Formula; Space group; Functional; Remark; Result
Er3Al5O12; Ia-3d; HSE06; 4f levels left out; calculated smallest direct gap 6.45 eV
LiAgSe; Fddd; HSE06; -; "calculated smallest direct gap 2.37 eV; calculated energy gap including spin-orbit interaction 2.35 eV"
Sr2YBiO6; C2/m; r²SCAN; -; "calculated smallest direct gap 2.72 eV; calculated energy gap including spin-orbit interaction 2.71 eV"
Fe5Ge3O12; Fdd2; r²SCAN+U; -; calculated smallest direct gap 1.08 eV